wurtzite zinc sulfide (ZnS) by GGA-PBEsol -> lowest optical phonon frequency at Γ (imaginary shown as negative) 68.38 cm⁻¹, directionally averaged linear coefficient of thermal expansion (CTE) at room temperature 6.383 ×10⁻⁶ K⁻¹, linear thermal expansivity normal to the c-axis at room temperature 6.690 ×10⁻⁶ K⁻¹, linear thermal expansion coefficient parallel to the c axis at room temperature 5.770 ×10⁻⁶ K⁻¹, Gruneisen gamma at room temperature 0.780, Cp at room temperature 45.14 J/(mol K); vs experiment: linear thermal expansion coefficient 6.2 10⁻⁶/K (wurtzite 2H, 298 K, average coefficient); ZnS (phase not stated): Grüneisen parameter 0.63 (298 K); ZnS (sphalerite, F-43m): heat capacity 46 J/(mol K)